Computed values

monoclinic Cs3S6Tb2Tm [C2/m]
functional: r2SCAN+rVV10
cell volume: 682.3 Å³
number of atoms in the cell: 24

trigonal Cl6CsInMn [P312]
functional: r²SCAN
cell volume (Z = 1): 295.8 Å³

monoclinic Cu2MgS2Se2Si [C2]
functional: r2SCAN+rVV10
cell volume: 318.7 Å³
number of formula units Z: 2

triclinic FeNaTe3Ti [P-1]
functional: r²SCAN
cell volume (24 atoms): 634.1 Å³
volume per atom: 26.42 Å³